compound  space group  theory  result
MoO3  Pna21  r2SCAN  mean on-site interatomic force constant (IFC) for Mo 745 N/m; mean on-site interatomic force constant (IFC) for O 266 N/m
HgCuSeCl  Pbam  r2SCAN  mean on-site interatomic force constant (IFC) for Cu 70 N/m; mean on-site interatomic force constant (IFC) for Hg 99 N/m; mean on-site interatomic force constant (IFC) for Se 152 N/m; mean on-site interatomic force constant (IFC) for Cl 50 N/m